Compound, Symmetry, Case, Method, Strain energy [meV/atom], Average in-plane stress (tensile positive) [GPa]
MgPbSSe, P-6m2, +1.6% isotropic strain within the (0001) plane, PET-MAD-S 1.6+D3(BJ) (machine-learned potential), 4.047, 1.716